compound  symmetry  case  functional  result  experiment
LT-Mg2NiH4  -  -  r²SCAN+rVV10  density ρ 2.80 g/cm3; crystal binding energy relative to isolated atoms 2.86 eV atom⁻¹  density = 2.72 g/cm³
BN  P-6m2  sheet, 3 layers  DFT (LDA)  cleaving energy 0.17 J m-2  -
LuTe4  No. 129  -  r²SCAN+rVV10  magnetization M 0.00 μB/atom  -
Sn3PbTe4  No. 221  -  DFT (PBEsol)  mean atomic volume 31.6 A^3/atom  -
LiNbO3  Cm  -  DFT (r2SCAN)  density ρ 2.97 g/cm3; formation energy with respect to competing phases 125 meV atom⁻¹; crystal binding energy relative to isolated atoms 5.98 eV atom⁻¹  LiNbO3 (ilmenite, R3c): density = 4.628 g/cm³ (single crystal)
InSnSeCl  No. 31  -  rev-vdW-DF2  calculated VBM–CBM gap 0.82 eV  -
Ti2VB6  No. 166  -  DFT (LDA)  mean density of states in a window of roughly ±0.4 eV centred on EF 0.266 states/eV per atom; GH 269.1 GPa; E_VRH 615.8 GPa; highest Gamma-point phonon wavenumber of the calculated cell 946.3 cm-1; excess enthalpy over a mechanical mixture of P6/mmm TiB2 and P6/mmm VB2 4.089 meV atom⁻¹; νH 0.144  -
Nb2BP2  P-3m1  -  the learned potential PET-MAD, at its own relaxed structure and not DFT's  V0 (MLIP-relaxed structure) 14.19 A^3/atom; MLIP formation energy (MLIP-relaxed structures) -0.362 eV atom⁻¹; ML-potential decomposition energy (negative if stable, all structures relaxed with the same potential) 602 meV atom⁻¹  -